Task: estimate the LDA result for chalcopyrite lithium aluminum telluride.
Answer: magnetic moment 0.0 μB per atom